## (001)-oriented PrFeGe3 surface in I4mm
r2SCAN results
surface energy: 1.06 J/m2

## Hf3Ir in Pm-3n
PBEsol results
density of states within about 0.2 eV of the Fermi level: 1.152 states/eV per atom

## Ba2GeSb4S10 in P4_2/mbc
r2SCAN+rVV10 results
bulk modulus: 26 GPa

## CsAuI2Cl2 in P21/c
r2SCAN+rVV10 results
nearest neighbours (Au–Cl): 2.31 Å
nearest neighbours (Au–I): 2.64 Å
nearest neighbours (Cs–Cl): 3.54 Å

## Si covered by Si0.9Al0.1O1.95
dielectric-dependent PBE0 results
remark: a learned potential made the glass; this method failed its lab check
calculated insulator gap: 9.318 eV

## (10-11)-oriented KErTe2 surface in R-3m, outermost layer a half layer of K, subsurface Te
r2SCAN+rVV10 results
remark: 4f levels left out
tensile surface stress averaged over directions: 0.4 N/m

## ScAu2Zn3 in P6/mmm
r2SCAN results
shear modulus: 52.4 GPa
Young's modulus: 137 GPa
Poisson ratio: 0.31
density: 10.4 g/cm³
hydrostatic bulk modulus: 120 GPa
universal anisotropy index: 0.14

## TaMo15 in Pm-3m
r2SCAN results
nearest neighbours (Mo–Mo): 2.72 Å
nearest neighbours (Ta–Mo): 2.75 Å

## BaCa(SeO4)2 in R-3
r2SCAN results
electrons per atom (filled shells, Ba 5p): 6.0
band centre from the valence band top (filled shells, Ba 5p): -10.04 eV
electrons per atom (filled shells, Se 4p): 1.4
band centre from the valence band top (filled shells, Se 4p): -4.92 eV
electrons per atom (filled shells, O 2p): 5.0
band centre from the valence band top (filled shells, O 2p): -1.83 eV

## BaIn2O4 in P6_3
r2SCANh results
remark: without LO-TO splitting
top optical phonon: 732 cm-1

## Ca3InO in Pm-3m
r2SCAN results
unscreened plasma energy of free electrons: 3.78 eV
lowest plasmon: 1.30 eV
width of clear window above plasmon: 0.00 eV
sunlight absorbed by an opaque piece: 61 %
daylight through a 10 nm film: 56 %
mean interband ε2 from 800 to 2500 nm: 1.4

## Mn2CrTe4 in Imma
r2SCAN+rVV10 results
plasma frequency: 2.73 eV
rms Fermi velocity: 4.61 ×10⁵ m/s
resistivity times mean free path: 33.3 ×10⁻¹⁶ Ω m²
lowest plasma frequency: 2.55 eV
highest plasma frequency: 2.95 eV
resistivity times mean free path along best axis: 28.5 ×10⁻¹⁶ Ω m²